First-principles data

With rVV10, we obtain for ordered AlSCl0.5Br0.5 (Cm) ((010) plane strained biaxially by +2.4%, remaining dimensions unchanged) (remark: without LO-TO splitting) a highest phonon wavenumber at q = 0 (without LO–TO splitting) of 535 cm-1.
With PET-MAD-S 1.6 (machine-learned potential), we obtain for Mg3Zn3S4Se2 (P3m1) (remark: without LO-TO splitting) a highest phonon wavenumber at q = 0 (without LO–TO splitting) of 399 cm-1.
With rVV10, we obtain for GaCl2Br (C2/m) (at 3 GPa) (remark: without LO-TO splitting) a highest phonon wavenumber at q = 0 (without LO–TO splitting) of 418 cm-1.
Calculations on Sc5Ge4 (Pnma) with r2SCAN (remark: without LO-TO splitting) yield a highest phonon wavenumber at q = 0 (without LO–TO splitting) of 279 cm-1.
With SevenNet-0 (machine-learned potential), we obtain for HfTi2PtS8 (C2/m) (remark: without LO-TO splitting) a highest phonon wavenumber at q = 0 (without LO–TO splitting) of 315 cm-1.
Calculations on LiRuF6 (P312) (+1.2% biaxial strain in the (0001) plane) with PBEsol (remark: without LO-TO splitting) yield a highest phonon wavenumber at q = 0 (without LO–TO splitting) of 639 cm-1.
Calculations on Y2C3N6 (C2/m) (+1.2% (001) biaxial strain) with PBEsol (remark: without LO-TO splitting) yield a highest phonon wavenumber at q = 0 (without LO–TO splitting) of 2073 cm-1.
Calculations on In4Ga2P3As3 (P3m1) (at 4 GPa) with r2SCAN (remark: without LO-TO splitting) yield a highest phonon wavenumber at q = 0 (without LO–TO splitting) of 387 cm-1.
With r2SCAN, we obtain for CaCu2O4 (I41/amd) (remark: has imaginary modes; without LO-TO splitting) a highest phonon wavenumber at q = 0 (without LO–TO splitting) of 679 cm-1.
Calculations on NaBC (P63/mmc) ((0001) plane strained biaxially by +3%, remaining dimensions unchanged) with PBEsol (remark: without LO-TO splitting) yield a highest phonon wavenumber at q = 0 (without LO–TO splitting) of 939 cm-1.
With MACE-MPA-0 (machine-learned potential), we obtain for Ba3TiO5 (P-43m) (remark: without LO-TO splitting) a highest phonon wavenumber at q = 0 (without LO–TO splitting) of 709 cm-1.
With rVV10, we obtain for CuSn3O4 (Pmm2) (remark: without LO-TO splitting) a highest phonon wavenumber at q = 0 (without LO–TO splitting) of 502 cm-1.
With PET-MAD-S 1.6 (machine-learned potential), we obtain for ordered CaSe0.25Te0.75 (Cmmm) (remark: without LO-TO splitting) a highest phonon wavenumber at q = 0 (without LO–TO splitting) of 241 cm-1.
With PET-OMat-S (machine-learned potential), we obtain for Ta3Cr (P4/mmm) (-2% (100) biaxial strain) (remark: without LO-TO splitting) a highest phonon wavenumber at q = 0 (without LO–TO splitting) of 253 cm-1.
With r2SCAN, we obtain for Cd3HgS3Se (Amm2) (remark: without LO-TO splitting) a highest phonon wavenumber at q = 0 (without LO–TO splitting) of 282 cm-1.
With r2SCAN, we obtain for Sr3WN4 (Pmn21) (remark: without LO-TO splitting) a highest phonon wavenumber at q = 0 (without LO–TO splitting) of 882 cm-1.